First-principles data

- AgFSSr in P4/nmm: r²SCAN + spin-orbit coupling intrinsic a-axis conductivity per unit relaxation time (σa/τ) at T = 900 K 0.00029 ×10¹⁸ per Ω m s, undoped electrical conductivity over relaxation time along the c axis at 900 K 0.00014 ×10¹⁸ per Ω m s